First-principles data

Q: What does hybrid DFT (HSE06) give for tetragonal In2Ga3N5 (space group #119)?
A: The cell volume is 258.0 Å³ and the number of formula units Z is 2.

Q: What does DFT-PBE give for tetragonal Cd7Si (space group #123)?
A: The conventional cell volume is 179.1 Å³ and the number of atoms in the cell is 8.

Q: What does optB88-vdW give for 2H-WSe2 (space group P63/mmc)?
A: The unit-cell volume is 130.0 Å³ and the number of atoms in the cell is 6.

Task: estimate the SevenNet-l3i5 (machine-learned potential) result for rhombohedral FeIrCo12 (space group #148).
Answer: conventional cell volume (hexagonal axes) 470.7 Å³, number of formula units Z 3 and volume per atom 11.21 Å³